With r²SCAN, we obtain for trigonal Au₂Ti₃B₄ (P3̄m1) a magnetic moment of 0.0 μB/atom. Calculations on Ba2Pd3Zn (Pmm2) with r²SCAN yield an ε2 at 0.5 eV excluding the intraband (Drude) term of 16, an ε2 at 0.75 eV excluding the intraband (Drude) term of 14, an ε2 at 1 eV excluding the intraband (Drude) term of 15, an ε2 at 1.25 eV excluding the intraband (Drude) term of 12, an ε2 at 1.5 eV excluding the intraband (Drude) term of 12 and an ε2 at 2 eV excluding the intraband (Drude) term of 13. Calculations on monoclinic SiAs (C2/m) with r²SCAN yield an interlayer sliding barrier of 0.58 meV/Å² and a sliding energy barrier (higher value if there are two interlayer gaps) of 0.58 meV/Å². Calculations on MnRuIrSi (F-43m) with r²SCAN yield an average Mn Bader charge of 0.91 e, an average Ru Bader charge of -0.49 e, an average Ir Bader charge of -1.21 e and an average Si Bader charge of 0.79 e. Calculations on tetragonal Ti₂LaSrO₆ (I4̄2m) with r2SCAN+U yield a reflectance at 450 nm of 12 %, a reflectance at 550 nm of 10 %, a reflectance at 633 nm of 8 % and a reflectance at 650 nm of 8 %. With r²SCAN, we obtain for Sn-site vanadium in fluorite-type Sn₂Pt (Fm3̄m) (site fraction 1/16) a DOS within ~0.4 eV of EF of 0.368 states/eV per atom, a degree of spin polarisation around EF of 19.49 %, a net μ_spin per cell of 2.463 Bohr magnetons and a largest local spin magnetic moment μ_spin of 2.370 Bohr magnetons. With r²SCAN, we obtain for monoclinic MgCa₂N₂ (P2₁/c) an energy spacing of the two uppermost valence bands of 0.05 eV. With r²SCAN, we obtain for orthorhombic Ga₃Rh₄Y₂ (Cmce) a real part of the dielectric function at 633 nm of -2.1 and an ε″(633 nm) of 23.